First-principles data

Zn3Al2Te6 in No. 146
functional: r2SCAN+rVV10
volume of the conventional unit cell (hexagonal axes, 33 atoms): 982.7 Å³

YAl3O6 in No. 146
functional: LDA
volume of the conventional unit cell (hexagonal axes): 281.3 Å³
number of atoms in the cell: 30

Ta2WNb in No. 216
functional: LDA
volume of the conventional unit cell (Z = 4): 264.7 Å³

PtTiS4 in No. 12
functional: r2SCAN+rVV10
volume of the conventional unit cell (12 atoms): 233.2 Å³
volume per atom: 19.43 Å³

Er2YMn2Ge2 in No. 57
functional: PBE
volume of the conventional unit cell: 580.2 Å³
number of formula units Z: 4

Y7Ge6Se20 in No. 10
functional: r2SCAN+rVV10
volume of the conventional unit cell (33 atoms): 907.5 Å³
volume per atom: 27.50 Å³

anti-ThCr2Si2-type La2BiO2
functional: vdW-DF3-opt1
volume of the conventional unit cell: 230.3 Å³
number of formula units Z: 2

Hf2W7 in No. 164
functional: PET-OMAD-S (machine-learned potential)
volume of the conventional unit cell (9 atoms): 148.5 Å³

CsCuThTe3 in Cmcm
functional: HSE06
volume of the conventional unit cell: 896.9 Å³
number of atoms in the cell: 24

Ca6Se3Te2S in No. 12
functional: r2SCAN
volume of the conventional unit cell (24 atoms): 665.0 Å³

BaSrIr2N2 in No. 115
functional: r2SCAN
volume of the conventional unit cell (6 atoms): 117.7 Å³

Ba2CaCu2ZnO6 in No. 123
functional: WC
volume of the conventional unit cell (Z = 1): 183.5 Å³

Ba3LaCuAs4 in No. 7
functional: r2SCAN
volume of the conventional unit cell (72 atoms): 2271 Å³
volume per atom: 31.54 Å³

MgPd7Au4 in No. 123
functional: r2SCAN
volume of the conventional unit cell (Z = 1): 190.3 Å³

CoCu4Al5 in No. 12
functional: MACE-MPA-0 (machine-learned potential)
volume of the conventional unit cell: 274.4 Å³
number of formula units Z: 2

α-quartz GeO2 in No. 154
functional: PBE
volume of the conventional unit cell: 129.7 Å³
number of formula units Z: 3

alpha-Ti
functional: SevenNet-l3i5 (machine-learned potential)
volume of the conventional unit cell: 34.73 Å³
number of atoms in the cell: 2

Sc3YAl2N6 in Pmm2
functional: PBEsol
volume of the conventional unit cell: 130.7 Å³
number of formula units Z: 1
volume per atom: 10.89 Å³

SnGe3I8 in R-3m
functional: LDA
volume of the conventional unit cell (hexagonal axes, 36 atoms): 1265 Å³

NdHoGeCl2 in No. 156
functional: r2SCAN+rVV10
volume of the conventional unit cell: 135.1 Å³
number of atoms in the cell: 5

Cu2ZnSiSeS3 in No. 7
functional: r2SCAN+rVV10
volume of the conventional unit cell (Z = 2): 295.0 Å³

InSc2BN4 in No. 156
functional: PBE
volume of the conventional unit cell: 104.6 Å³
number of formula units Z: 1

InGaAl2AsSb3 in No. 6
functional: PET-OMAD-S (machine-learned potential)
volume of the conventional unit cell: 228.1 Å³
number of formula units Z: 1
volume per atom: 28.51 Å³

CaAl2Si2-type BaMg2As2 in P-3m1
functional: PBEsol
volume of the conventional unit cell (5 atoms): 132.1 Å³

MgSiN2 in No. 92
functional: r2SCAN+rVV10
volume of the conventional unit cell: 172.8 Å³
number of atoms in the cell: 16
volume per atom: 10.80 Å³

SrYAgSe3 in No. 63
functional: r2SCAN+rVV10
volume of the conventional unit cell (24 atoms): 606.7 Å³

Ba2ZnO3 in No. 71
functional: r2SCAN
volume of the conventional unit cell: 211.0 Å³
number of formula units Z: 2

Ti3GeN2 in No. 194
functional: r2SCAN
volume of the conventional unit cell: 139.2 Å³
number of atoms in the cell: 12

CuMgFeO3 in Cc
functional: r2SCAN+U
volume of the conventional unit cell: 287.3 Å³
number of atoms in the cell: 24

V2NiAl2B2 in No. 65
functional: MACE-MPA-0 (machine-learned potential)
volume of the conventional unit cell: 151.5 Å³
number of atoms in the cell: 14

ordered Mg0.25Hg0.75Se in No. 215
functional: r2SCAN+rVV10
volume of the conventional unit cell: 225.8 Å³
number of atoms in the cell: 8
volume per atom: 28.22 Å³

HfVC in P3m1
functional: MACE-MPA-0 (machine-learned potential)
volume of the conventional unit cell: 40.47 Å³
number of atoms in the cell: 3